Computed values

DFT-HSE06 predicts that UTa3O10 [Fddd] has a maximum magnitude of the atomic-sphere moment μ(U) of 0.77 μ_B.
r2SCAN with spin–orbit coupling gives mobile holes (h⁺) in xenotime-type dysprosium arsenate a thermopower S with 1e+18 carriers/cm³ at 600 K of 840 μV K⁻¹, a thermopower S with 1e+19 carriers/cm³ at 600 K of 641 μV K⁻¹, a thermopower S with 1e+20 carriers/cm³ at 600 K of 443 μV K⁻¹ and a thermopower S with 1e+21 carriers/cm³ at 600 K of 249 μV K⁻¹.